Simulation summary

When BaRh3Pb2 (P6/mmm) is calculated with DFT-PBEsol, the conventional cell volume is 129.8 Å³ and the number of atoms in the cell is 6. We ran DFT-r2SCAN on CrZn (P4/mmm) (remark: not the ground state; doubtful) and found that its conventional cell volume (Z = 1) is 24.53 Å³ and its volume per atom is 12.26 Å³. We ran MACE-MPA-0 (machine-learned potential) on ScMn₄Al₈ (I4/mmm) and found that its conventional cell volume is 379.9 Å³ and its number of formula units Z is 2. We ran GFN1-xTB (tight binding) on tungsten triselenide (P6/mmm) and found that its conventional cell volume (Z = 3) is 382.3 Å³. We ran DFT-r2SCAN on Na₂LiRhCl₆ (R3) and found that its conventional cell volume (hexagonal axes) is 709.0 Å³, its number of formula units Z is 3 and its volume per atom is 23.63 Å³. We ran PET-OMat-S (machine-learned potential) on CoWP₂ (P6₃/mmc) and found that its conventional cell volume (Z = 2) is 105.9 Å³ and its volume per atom is 13.24 Å³. When thortveitite-type zinc pyrovanadate is calculated with PET-OMAD-S (machine-learned potential), the conventional cell volume is 263.4 Å³ and the number of formula units Z is 2. We ran DFT-r2SCAN on Li₆YLuBi₄ (C2/m) and found that its conventional cell volume (24 atoms) is 537.1 Å³. When SnGe2 (P-6m2) is calculated with GFN1-xTB (tight binding), the conventional cell volume (Z = 4) is 322.8 Å³. When Pt₅ZnAl₂ (Cmmm) is calculated with DFT-r2SCAN, the conventional cell volume (Z = 2) is 231.5 Å³. When Al₃BN₄ (P-43m) is calculated with r²SCAN+D4, the conventional cell volume is 73.25 Å³ and the number of formula units Z is 1. When Sc3TeSe2 (Immm) is calculated with DFT-r2SCAN, the conventional cell volume is 265.2 Å³ and the number of formula units Z is 2. We ran DFT-PBEsol on BaCu2O2 (I41/amd) and found that its conventional cell volume is 322.4 Å³, its number of formula units Z is 4 and its volume per atom is 16.12 Å³. When MgHgGe₂As₄ (I-4) is calculated with DFT-r2SCAN, the conventional cell volume is 399.6 Å³ and the number of formula units Z is 2. When CoPdCu (Imm2) is calculated with DFT (LDA), the conventional cell volume is 71.28 Å³ and the number of atoms in the cell is 6. When W₃RuN₄ (P-3m1) is calculated with DFT-PBEsol, the conventional cell volume (Z = 1) is 79.46 Å³.